Computed values

At the DFT-PBEsol level, the (210) face of Ba4CdSb3O12 (space group Im-3m, #229) shows an electron work function of 3.4 eV.

At the DFT-PBEsol level, the (221) face of L21 Cu2HfAl shows an electron work function of 3.9 eV.

According to DFT-PBEsol, the (10-11) face of elemental bismuth (space group P6_3/mmc, #194) (7.7 Å thin film) has an electron work function of 4.3 eV. Measurements on Bi (A7, R-3m) find a work function of 4.36 eV (photoelectric).

At the DFT (r2SCAN) level, the (10-11) face of C14 HfFe2 (space group P6_3/mmc, #194) (a half-occupied layer of Hf termination above HfFe) shows an electron work function of 3.8 eV.

According to DFT (r2SCAN), the (110) face of ScFe2Si2 (space group Pbcm, #57) (Si termination above Fe) has an electron work function of 3.8 eV.

According to DFT (LDA), a (11-20)-oriented film of SrAgCu (~11 Å thick, outermost Ag replaced by Au) has an electron work function of 3.5 eV.

At the DFT (r2SCAN) level, the (001) face of BaYMn2O5 (space group P4/mmm, #123) (Mn termination above 2 O) shows an electron work function of 3.1 eV.

At the DFT (r2SCAN) level, the (001) face of B19 TiPd (space group Pmma, #51) shows an electron work function of 4.4 eV.

According to DFT (r2SCAN), the (101) surface of YCu2Si2 (space group I4/mmm) (ending in Cu over Si) has an electron work function of 4.8 eV.

According to DFT (r2SCAN), the (111) face of cubic antiperovskite Mn3AgN (N termination above Mn3Ag) has an electron work function of 4.7 eV.

At the HISS level, the (100) face of ScPd7As2 (space group I4/mmm, #139) (4.0 Å thin film) shows an electron work function of 4.4 eV.

According to DFT-PBEsol, the (10-10) face of La6ZnBi2 (space group P-62m, #189) (15.0 Å thin film) has an electron work function of 2.9 eV.

According to DFT (r2SCAN), the (10-11) face of ZrFe6Ge6 (space group P6/mmm, #191) (2 Ge termination above 3 Fe) has an electron work function of 4.6 eV.

According to r2SCAN+SOC, the (001) face of HfPtPd2 (space group Cmcm, #63) (6.9 Å thin film) has an electron work function of 5.0 eV.

At the DFT (r2SCAN) level, the (103) surface of NdRh2Ge2 (space group I4/mmm) (ending in Rh over Ge) shows an electron work function of 4.2 eV.

At the DFT (r2SCAN) level, the (100) face of K2AgVSe4 (space group Fddd, #70) (7.3 Å thin film) shows an electron work function of 4.1 eV.